First-principles data

| formula | symmetry | case | method | remark | net moment [μB per atom] |
|---|---|---|---|---|---|
| Na3Mg2NpS6 (sodium magnesium neptunium sulfide) | C2/m | - | r²SCAN | - | 0.00 |
| Sr2TiNbO6 (strontium titanium niobium oxide) | P4/mmm | - | r2SCAN+U | - | 0.03 |
| SrMo(BO3)2 | R-3 | - | r2SCAN+U | - | 0.20 |
| Cr2Pt3 intermetallic | I4/mmm | - | PBEsol | doubtful | 0.13 |
| MnNi | P4/mmm | on the lattice of MnPd | PBEsol | - | 0.00 |
| AuScO (gold scandium oxide) | Pbam | - | r²SCAN | - | 0.00 |
| CuHg2InSe4 | I-42m | - | r²SCAN | - | 0.00 |
| RbCrCl3 (rubidium chromium chloride) | C2/c | - | PBEsol | not the ground state | 0.80 |